{"formula": "tetragonal intermetallic W2IrPt", "sg": "P4/mmm, no. 123", "xc": "r2SCAN+SOC", "cell volume [Å³]": 60.27, "number of formula units Z": 1}